First-principles data

formula & space group & theory & remark & result \\
\hline
monoclinic chloroaniline & P2$_1$/c, monoclinic & r²SCAN+rVV10 & - & energy above hull 283 meV/atom; cohesive energy 4.81 eV/atom; density 1.49 g/cm³ \\
Mg3CdSTe3 & R3m & rev-vdW-DF2 & - & calculated band gap 1.32 eV \\
amorphous Ba40Al35Hf25 oxide & - & r²SCAN+rVV10 & a learned potential made the glass; this method failed its lab check; its conductivities tend to be low & Allen-Feldman thermal conductivity (600 K) 0.613 W/(m K) \\
orthorhombic Ta$_4$SiC$_2$ & Cmcm, orthorhombic & DFT (r2SCAN) & - & spin polarisation of the current, negative for the minority spin 0.00 %; lowest plasma frequency of any direction 2.90 eV; highest plasma frequency of any direction 3.28 eV; resistivity times mean free path 22.5 10⁻¹⁶ Ω m²; resistivity times mean free path, along the best axis 19.4 10⁻¹⁶ Ω m²; resistivity times mean free path, along the worst axis 25.4 10⁻¹⁶ Ω m² \\